First-principles data

NbAsS₅ (C2)
functional: r²SCAN+rVV10
magnetic moment per formula unit: 0.00 μB

NaSr2AsI2 (P-3m1)
functional: r²SCAN
total magnetic moment: 0.00 μB per formula unit

Li4Bi2O (Cmmm)
functional: vdW-DF3-opt2
total magnetic moment: 0.00 μB/formula unit

ZrNb3 (Cmmm)
functional: r²SCAN
total spin moment: 0.00 μB per formula unit

TaMg₅LiO₈ (Immm)
functional: r²SCAN
total magnetic moment: 0.00 μB per formula unit

NiCo₂Ru (Cm)
functional: r²SCAN
remark: another spin order may be lower
total moment μ_tot: 5.00 μB per formula unit

Pb₂SbTe (P4/nmm)
functional: r²SCAN
magnetic moment: 0.00 μB/formula unit

AgMnS2 (P63/mmc)
functional: rMS-RPBEl
remark: other calculations of this phase find no net moment
magnetic moment per formula unit: 2.01 μB

CaSiTeO₆ (P312)
functional: HSE
magnetic moment per formula unit: 0.00 μB

B2 RuZr
functional: DFT-LDA
total spin moment: 0.00 μB per formula unit

KMgInAs2 (P2/m)
functional: HSEsol
magnetic moment: 0.00 μB/formula unit

Ag2ZnCl4 (P21/m)
functional: r²SCAN
magnetic moment per formula unit: 0.00 μB

AlSiCN (Pca2₁)
functional: HSE
magnetic moment per formula unit: 0.00 μB

Au₂NiGeO₄ (P2/c)
functional: r²SCAN+U
net magnetic moment: 0.00 μB/formula unit

Sr3MgGa8(SeO3)16 (P1)
functional: HSE
total spin moment: 0.00 μB/formula unit

SrThF6 (C2/m)
functional: r²SCAN
net moment: 0.00 μB/formula unit

Cd2MnTe3 (P3m1)
functional: r²SCAN+rVV10
net moment: 0.00 μB/formula unit

CrInMgO₄ (Imma)
functional: r²SCAN
magnetic moment: 0.00 μB/formula unit

GaAlP2 (I-42d)
functional: HSE06+D3
magnetic moment: 0.00 μB/formula unit

MnNiRhTa (I4̄m2)
functional: MN15-L
magnetic moment: 0.00 μB per formula unit

Pt₃Pd₃SiSb₂ (P6̄2m)
functional: r²SCAN
total magnetic moment: 0.00 μB/formula unit

MnHgSSe (Cm)
functional: TPSS
total magnetic moment: 0.00 μB/formula unit

BiTcNbLi (F4̄3m)
functional: HSE
magnetic moment per formula unit: 0.00 μB

Sn₃Pb₇Au₃Pt₇Zr₆Sc₃Th (R3m)
functional: r²SCAN+rVV10
net moment per formula unit: 0.00 μB

Ni-lizardite (Ni₃Si₂O₉H₄)
functional: r²SCAN+U+rVV10
total spin moment: 6.00 μB/formula unit

Al₂FeMn (P4/mmm)
functional: optB86b-vdW
remark: other calculations of this phase find no net moment
net moment: 2.45 μB/formula unit

VBiS₄ (P6̄m2)
functional: r²SCAN+rVV10
remark: another spin order may be lower
total spin moment: 0.96 μB per formula unit

Pd₃PbO₄ (Imma)
functional: HSEsol
total spin moment per formula unit: 0.00 μB

Li2SnGeS4 (I-42m)
functional: r²SCAN
magnetic moment per formula unit: 0.00 μB

Ti₃HfGe₄Sb₄ (Pmma)
functional: r²SCAN
total spin moment per formula unit: 0.00 μB

SmIrIn2 (Cmcm)
functional: r²SCAN
remark: 4f moments left out
total magnetic moment: 0.00 μB/formula unit

Ti₉In₂N₈ (P3̄m1)
functional: r²SCAN
net magnetisation per formula unit: 0.00 μ_B